HfZr3O8 [P-1], wavelength: 193, thickness: 1000, diameter: 30, bias: 2, gap: HSE06, bands: semilocal | HSE06, with r2SCAN's spin-orbit correction | calculated photodiode E_g 5.29 eV